DFT results

FrMnAlF6 (space group Imma)
functional: r2SCAN+U
largest on-site spin moment (sphere-integrated): 4.23 μB
average spin splitting within 1 eV below the valence band maximum: 0.006 eV
splitting between spin-up and spin-down bands averaged over the bottom 1 eV of empty states: 0.011 eV
altermagnetic stabilisation energy, min E_other − min EAM: 0.0 meV per magnetic atom

TlOsO4 (space group I41/a)
functional: HSE06
maximum magnitude of the atomic-sphere moment μ(Os): 0.31 μB

Zr10ZnCdPb6 (space group P-31m)
functional: HSE12s
DOS near EF (about ±0.4 eV): 0.625 states/eV per atom

Sr2Al7GaS14 (space group P1)
functional: GGA-PBEsol
formation energy: -1.23 eV per atom

wurtzite AlN (space group P63mc), +4.5% shear strain between [1-100] and [11-20]
functional: GGA-PBEsol
average electron effective mass: 0.30 m_0

BaPbOsO6 (space group P312)
functional: r²SCAN
VB1–VB2 splitting: 0.94 eV

Rb3MgCd2Br9 (space group P-3m1)
functional: r2SCAN + SOC
band gap Eg including spin-orbit coupling (r2SCAN): 1.94 eV

Sc2PdCu2 (space group P4/mbm)
functional: r²SCAN
interband contribution to ε2 at 0.5 eV: 92
interband contribution to ε2 at 0.75 eV: 47
interband contribution to ε2 at 1 eV: 27
interband contribution to ε2 at 1.25 eV: 22
interband contribution to ε2 at 1.5 eV: 20
interband contribution to ε2 at 2 eV: 9.2

Ba2PtIn2 (space group C2/m)
functional: r²SCAN
Ba-5d N(EF) per eV per Ba atom: 0.60
Pt-5d N(EF) per eV per Pt atom: 0.25
In-5s N(EF) per eV per In atom: 0.042
In-5p N(EF) per eV per In atom: 0.81

Fe2ScO2(BO3) (space group Pbam)
functional: r2SCAN+U
shortest B–O distance: 1.38 angstrom
shortest Fe–O distance: 1.97 angstrom
shortest Sc–O distance: 2.08 angstrom

NbPd4Pt4 (space group I4/mmm)
functional: r²SCAN
bare Drude plasma energy: 5.08 eV
lowest of the three principal unscreened plasma energies: 4.49 eV
−ε1/ε2 at 633 nm: 0.11
total solar absorptance of an opaque surface: 32 %
fraction of daylight transmitted by a 10-nm-thick film: 12 %
bandwidth of hyperbolic dispersion: 0.00 eV

FeTcF6 (space group P-1)
functional: r2SCAN+U
number of 3d electrons per iron atom in filled states: 6.1
mean energy of the filled iron 3d states measured from the valence band edge: -3.36 eV
number of 4d electrons per technetium atom in filled states: 4.5
mean energy of the filled technetium 4d states measured from the valence band edge: -4.38 eV
number of 2p electrons per fluorine atom in filled states: 5.6
mean energy of the filled fluorine 2p states measured from the valence band edge: -5.49 eV

C12H14Cl2N4Pd2 (space group P21/c)
functional: r2SCAN+rVV10 shifted to the HSE06 gap
zero-frequency electronic refractive index: 2.15
optical dielectric constant: 4.64
optical constant n at 589 nm: 2.81
static electronic birefringence: 0.683
birefringence at 589 nm: 1.697
photon energy at which the direct absorption coefficient reaches 1 μm⁻¹: 2.23 eV

rocksalt baria (space group Fm-3m)
functional: full matrix elements in PBEsol, on HSE06's bands
μh from full matrix elements: 11 cm² V⁻¹ s⁻¹

K2Ti5Te8 (space group Pm), double counting: fixed, bands: r2scan, kelvin: 600
functional: r2SCAN+DMFT at 600 K with a fixed double counting
magnetic-ion contribution to the states at the poorer edge of the DMFT gap (0 if there is no gap or a wide band sets it): 0.00 %

Sc3PN (space group Cmcm), (130) surface, ending in P over Sc
functional: r²SCAN
outward displacement of the outermost P atoms relative to the slab centre: 0.05 angstrom